According to DFT-r2SCAN, F7Gd2Na [R-3m, #166] has a unit-cell volume (hexagonal axes) of 441.6 Å³ and a number of atoms in the cell of 30.